LiPtH2 (space group P4/mmm, no. 123) by DFT (r2SCAN) → volume of the conventional unit cell 35.20 Å³, number of atoms in the cell 4
Cd2Be3Se4S (space group P1, no. 1) by r²SCAN+rVV10 → volume of the conventional unit cell 1627 Å³, number of atoms in the cell 80
Ag2CoCl6 (space group P-1, no. 2) by r²SCAN+U → volume of the conventional unit cell 436.1 Å³, number of formula units Z 2, volume per atom 24.23 Å³
Co2FeAl (space group P4/mmm, no. 123) by BLYP → volume of the conventional unit cell 48.06 Å³, number of formula units Z 1, volume per atom 12.01 Å³
NaMgAsO4 (space group I-4, no. 82) by DFT-PBEsol → volume of the conventional unit cell 215.8 Å³, number of atoms in the cell 14, volume per atom 15.42 Å³
WGe2 (space group I4/mmm, no. 139) by DFT-PBE → volume of the conventional unit cell 92.58 Å³, number of formula units Z 2
ZrTaMn (space group Imma, no. 74) by SevenNet-0 (machine-learned potential) (remark: doubtful: it relaxed to a cell whose proportions differ from the given one's by over 8%) → volume of the conventional unit cell (Z = 4) 206.9 Å³
Bi2ScO4Cl (space group P4/mmm) by r²SCAN+rVV10 → volume of the conventional unit cell 123.9 Å³, number of formula units Z 1